Calculated properties

crystal & symmetry & method & result \\
\hline
CdPSe3/PtTeSe van der Waals heterostructure & - & r2SCAN+rVV10 with HSE06 band edges & electron barrier from the lower sheet into the upper 0.600 eV \\
MnHg2RbCl8 & No. 2 & r2SCAN+U+rVV10 & net moment 0.0 μB per atom \\
C18H8Se4 & No. 14 & rVV10 & volume 13 Å³ per atom \\
Sn5GaMg6 & No. 10 & r2SCAN meta-GGA & elastic constant (C11) 72.3 GPa; elastic constant (C12) 39.5 GPa; elastic constant (C13) 45.5 GPa; elastic constant (C22) 68.8 GPa; elastic constant (C23) 42.5 GPa; elastic constant (C33) 66.9 GPa \\